Simulation summary

r2SCAN + SOC gives FeCo4Ni8 (space group C2/m, no. 12) a spin-only saturation magnetization μ₀M_s of 1.33 T. r2SCAN + SOC predicts that Fe4Ga (space group I4/m) has a spin-only saturation magnetization μ₀M_s of 1.99 T.